Task: estimate the LDA result for a (100) slab of LaCu₂Sn₂ (P4/nmm) (thickness t = 9.0 Å).
Answer: average DOS within approximately ±0.2 eV of the Fermi level 0.551 states/eV per atom

Task: estimate the r2SCAN result for a neutral C vacancy in Hf2ZrCN2 (P-3m1) (24-atom cell, from the pure elements).
Answer: formation enthalpy 2.44 eV

Q: What does r2SCAN+rVV10 give for LuMgPb (I4/mmm)?
A: The formation enthalpy is -0.45 eV atom⁻¹.

Q: What does PBEsol give for MgZn₂O₃ (P3m1) (-2% axial strain in the [1-100] direction)?
A: The hole conductivity effective mass (directional harmonic mean) is 0.793 m_e, the strain energy is 1.849 meV atom⁻¹ and the longitudinal stress in uniaxial tension (+) or compression (−) is -2.330 GPa.